First-principles data

## C4H6CdClN3O3S (10-1) (P-1, #2), terminated by O (out of OH), with H (out of HS), S (out of HS), CO2H, H (out of OH) and C beneath
r2SCAN+rVV10 results
cleavage energy Ecl: 38.7 meV Å⁻²
occupied surface-state level above the bulk VBM: 0.41 eV
isotropic surface stress f (tensile positive): 0.1 N/m